{"formula": "YTiIr2", "sg": "Fm-3m, cubic", "xc": "DFT-r2SCAN", "permittivity at 633 nm (ε1)": -4.9, "permittivity at 633 nm (ε2)": 14}